Computed values

## monoclinic LaNi$_{3}$As$_{2}$ (C2/m, no. 12)
r²SCAN results
intensity reflection coefficient at 450 nm: 44 %
intensity reflection coefficient at 550 nm: 48 %
intensity reflection coefficient at 633 nm: 48 %
intensity reflection coefficient at 650 nm: 48 %

## tetragonal SrNiIrB$_{2}$ (I$\bar{4}$m2, no. 119)
r²SCAN results
Sr 4d partial density of states at the Fermi level per eV per Sr atom: 0.33
Ni 3d partial density of states at the Fermi level per eV per Ni atom: 0.32
Ir 5d partial density of states at the Fermi level per eV per Ir atom: 0.37
B 2p partial density of states at the Fermi level per eV per B atom: 0.23

## Mg5PdAg6 (Immm)
r²SCAN results
average QTAIM atomic volume of Mg: 6.2 Å3
average QTAIM atomic volume of Pd: 21.7 Å3
average QTAIM atomic volume of Ag: 26.2 Å3

## ThZr2Sn (Cmcm)
r²SCAN results
Drude plasma energy ħΩ_p: 2.42 eV
rms Fermi velocity ⟨v_F²⟩^(1/2): 2.86 ×10⁵ m/s
ρ$_{0λ}$ product: 26.6 ×10⁻¹⁶ Ω m²
ħω_p,min: 1.81 eV
maximum plasma energy ħω_p: 2.87 eV
product of bulk resistivity and mean free path (ρ$_{0λ}$) along the optimal axis: 18.5 ×10⁻¹⁶ Ω m²

## InAlAs$_{2}$(110)/chromium interface
r2SCAN with HSE06 band edges results
remark: this method failed a lab check: a barrier's change between two contacts on one III–V crystal; this method failed a lab check: a barrier's change between two nitrides or other such compounds on Si or Ge
φ$_{Bn}$: 0.223 eV
φ$_{Bp}$: 1.14 eV

## monoclinic VW$_{3}$P$_{8}$ (Cm, no. 8)
r²SCAN results
EFG tensor eigenvalue V$_{zz}$ for V: 3.09 ×10²¹ V/m²
EFG asymmetry (V): 0.56
V NQCC (absolute value): 3.89 MHz
position of the highest-frequency peak in the vanadium NQR spectrum: 0.806 MHz

## a-Sb$_{0.32}$Te$_{0.68}$
r2SCAN+rVV10 results
remark: a learned potential made the glass
mass density ρ$_{m}$: 5.894 g/cm^3
elastic modulus: 20.818 GPa
mean coordination: 2.624
average distance between bonded atoms: 2.902 angstrom
formation energy E$_{f}$: 0.018 eV atom⁻¹

## orthorhombic CsCd$_{2}$ (Imma, no. 74)
r²SCAN results
EFG tensor eigenvalue V$_{zz}$ for Cs: -2.20 ×10²¹ V/m²
EFG asymmetry (Cs): 0.25
Cs NQCC (absolute value): 0.183 MHz
position of the highest-frequency peak in the cesium NQR spectrum: 0.039 MHz
EFG tensor eigenvalue V$_{zz}$ for Cd: 6.43 ×10²¹ V/m²
EFG asymmetry (Cd): 0.48